| Formula | Symmetry | Method | Result |
|---|---|---|---|
| cubic Rb2NaCuCl6 | Fm-3m, no. 225 | HSE06 | largest absolute integrated magnetization in any Cu atomic sphere 0.88 Bohr magnetons; largest absolute integrated magnetization in any Cl atomic sphere 0.14 Bohr magnetons |
| monoclinic BaOsO4I | C2/m, no. 12 | HSE06 | largest absolute integrated magnetization in any Os atomic sphere 0.31 Bohr magnetons; largest absolute integrated magnetization in any O atomic sphere 0.18 Bohr magnetons |
| monoclinic KPbFe2Br8 | C2/m, no. 12 | HSE06 | largest absolute integrated magnetization in any Fe atomic sphere 3.75 Bohr magnetons |
| rhombohedral barium hexafluoroiridate(IV) | R-3, no. 148 | HSE06 | largest absolute integrated magnetization in any Ir atomic sphere 0.55 Bohr magnetons |
| rhombohedral KPbCo2Cl8 | R-3, no. 148 | HSE06 | largest absolute integrated magnetization in any Co atomic sphere 2.63 Bohr magnetons; largest absolute integrated magnetization in any Cl atomic sphere 0.12 Bohr magnetons; largest absolute integrated magnetization in any Pb atomic sphere 0.12 Bohr magnetons |
| monoclinic TlPb2OsO6 | P21/c, no. 14 | HSE06 | largest absolute integrated magnetization in any Os atomic sphere 0.52 Bohr magnetons |
| NiScO(BO3) | Pmc21 | HSE06 | largest absolute integrated magnetization in any Ni atomic sphere 1.71 Bohr magnetons |
| monoclinic ZnNiPuO6 | C2/c, no. 15 | HSE06 | largest absolute integrated magnetization in any Pu atomic sphere 1.34 Bohr magnetons; largest absolute integrated magnetization in any Ni atomic sphere 0.89 Bohr magnetons; largest absolute integrated magnetization in any O atomic sphere 0.19 Bohr magnetons |